Pd6SnTeS in I4mm, no. 107 by HSE06 -> calculated E_gap 0.00 eV
scandium(III) telluride(010) slab in P21/m, no. 11, 4.1 Å film by HSE06 -> calculated E_gap 2.13 eV
FeCu2Au in R-3m, no. 166 by PBEsol+SOC -> calculated E_gap 0.00 eV
monoclinic iron(III) niobate in P2/c, no. 13, -1% biaxial strain in the (001) plane by mBJ -> calculated E_gap 1.86 eV [experimental value: unstrained FeNbO4 (monoclinic, P2/c): optical gap 2.04 eV (powder, diffuse reflectance)]
CuIn3P2Te2 in P-4m2, no. 115 by HSE06 -> calculated E_gap 0.75 eV
WSeF2 in Cmcm, no. 63 by r2SCAN+U+rVV10 -> calculated E_gap 0.55 eV
MoFe4Pt in F-43m by HSE06 -> calculated E_gap 0.00 eV
Pb6S5Te in P2/m by HSE06 -> calculated E_gap 0.68 eV